Simulation summary

Ti5Zn2 (C2/m, No. 12) / r²SCAN / Ti 3d orbital occupancy per atom 3.0 / occupied Ti 3d band center relative to the Fermi level -1.23 eV / Zn 3d orbital occupancy per atom 9.9 / occupied Zn 3d band center relative to the Fermi level -7.26 eV
C17H14ClFN2O (P-1, No. 2) / r2SCAN+rVV10 / N 2p orbital occupancy per atom 3.3 / barycentre of the filled part of the N 2p band referenced to the valence band edge E_v -5.10 eV / Cl 3p orbital occupancy per atom 5.1 / barycentre of the filled part of the Cl 3p band referenced to the valence band edge E_v -3.58 eV / F 2p orbital occupancy per atom 5.3 / barycentre of the filled part of the F 2p band referenced to the valence band edge E_v -6.29 eV
Bi3LaPd3 (P6_3/m, No. 176) / r2SCAN+rVV10 / La 5d orbital occupancy per atom 2.0 / occupied La 5d band center relative to the Fermi level -2.47 eV / La 4f orbital occupancy per atom 0.2 / occupied La 4f band center relative to the Fermi level -2.30 eV / Pd 4d orbital occupancy per atom 9.3 / occupied Pd 4d band center relative to the Fermi level -3.06 eV
AuHg2InS4 (I-42m, No. 121) / r2SCAN+rVV10 / Hg 5d orbital occupancy per atom 9.9 / occupied Hg 5d band center relative to the Fermi level -6.97 eV / Au 5d orbital occupancy per atom 9.7 / occupied Au 5d band center relative to the Fermi level -3.01 eV / In 5s orbital occupancy per atom 1.0 / occupied In 5s band center relative to the Fermi level -7.27 eV
BaAg2SnSe2S2 (C2) / r2SCAN+rVV10 / Sn 5p orbital occupancy per atom 2.0 / Se 4p orbital occupancy per atom 4.8 / barycentre of the filled part of the Se 4p band referenced to the valence band edge E_v -3.34 eV / S 3p orbital occupancy per atom 4.9 / barycentre of the filled part of the S 3p band referenced to the valence band edge E_v -3.66 eV
AsCaNiO5 (P2_12_12_1, No. 19) / r2SCAN+U / O 2p orbital occupancy per atom 5.0 / barycentre of the filled part of the O 2p band referenced to the valence band edge E_v -3.32 eV
As2Ba3Na3Sb (P-62m, No. 189) / r2SCAN+rVV10 / Ba 5p orbital occupancy per atom 6.0 / barycentre of the filled part of the Ba 5p band referenced to the valence band edge E_v -13.36 eV / Sb 5s orbital occupancy per atom 1.7 / barycentre of the filled part of the Sb 5s band referenced to the valence band edge E_v -8.10 eV / Sb 5p orbital occupancy per atom 4.8 / barycentre of the filled part of the Sb 5p band referenced to the valence band edge E_v -1.24 eV
Ba2IrNSn (P4/mmm, No. 123) / r2SCAN+rVV10 / Sn 5p orbital occupancy per atom 3.4 / occupied Sn 5p band center relative to the Fermi level -1.14 eV / N 2p orbital occupancy per atom 4.1 / occupied N 2p band center relative to the Fermi level -4.58 eV
PdRh2Se4 (C2/m, No. 12) / r²SCAN / Pd 4d orbital occupancy per atom 9.0 / occupied Pd 4d band center relative to the Fermi level -3.12 eV / Rh 4d orbital occupancy per atom 8.0 / occupied Rh 4d band center relative to the Fermi level -2.75 eV / Se 4p orbital occupancy per atom 4.3 / occupied Se 4p band center relative to the Fermi level -3.99 eV
AlMg14Mn (Amm2, No. 38) / r²SCAN / Mn 3d orbital occupancy per atom 5.6 / occupied Mn 3d band center relative to the Fermi level -3.47 eV / Al 3p orbital occupancy per atom 3.5 / occupied Al 3p band center relative to the Fermi level -2.66 eV
Co2Sn8Sr (Cccm, No. 66) / r²SCAN / Co 3d orbital occupancy per atom 8.1 / occupied Co 3d band center relative to the Fermi level -1.66 eV / Sn 5s orbital occupancy per atom 1.5 / occupied Sn 5s band center relative to the Fermi level -7.16 eV / Sn 5p orbital occupancy per atom 2.6 / occupied Sn 5p band center relative to the Fermi level -3.22 eV
AuCu4Pt (Pmmm, No. 47) / r²SCAN / Pt 5d orbital occupancy per atom 9.2 / occupied Pt 5d band center relative to the Fermi level -3.13 eV / Cu 3d orbital occupancy per atom 9.8 / occupied Cu 3d band center relative to the Fermi level -2.60 eV / Au 5d orbital occupancy per atom 9.7 / occupied Au 5d band center relative to the Fermi level -4.99 eV
ZrTiAl2 (P4/mmm) / r²SCAN / Zr 4d orbital occupancy per atom 3.4 / occupied Zr 4d band center relative to the Fermi level -1.91 eV / Ti 3d orbital occupancy per atom 2.8 / occupied Ti 3d band center relative to the Fermi level -1.46 eV / Al 3p orbital occupancy per atom 2.3 / occupied Al 3p band center relative to the Fermi level -2.86 eV
AsNOPa2 (P3m1, No. 156) / r²SCAN / As 4p orbital occupancy per atom 3.4 / occupied As 4p band center relative to the Fermi level -2.83 eV / O 2p orbital occupancy per atom 4.5 / occupied O 2p band center relative to the Fermi level -6.41 eV / N 2p orbital occupancy per atom 3.7 / occupied N 2p band center relative to the Fermi level -4.32 eV
FeHf6Zn5 (Immm, No. 71) / r²SCAN / Hf 5d orbital occupancy per atom 3.5 / occupied Hf 5d band center relative to the Fermi level -2.08 eV / Fe 3d orbital occupancy per atom 6.8 / occupied Fe 3d band center relative to the Fermi level -1.93 eV / Zn 3d orbital occupancy per atom 9.9 / occupied Zn 3d band center relative to the Fermi level -7.47 eV
BiPd3 (Pmma, No. 51) / r²SCAN / Pd 4d orbital occupancy per atom 9.4 / occupied Pd 4d band center relative to the Fermi level -2.62 eV / Bi 6s orbital occupancy per atom 1.7 / occupied Bi 6s band center relative to the Fermi level -11.20 eV / Bi 6p orbital occupancy per atom 3.0 / occupied Bi 6p band center relative to the Fermi level -4.25 eV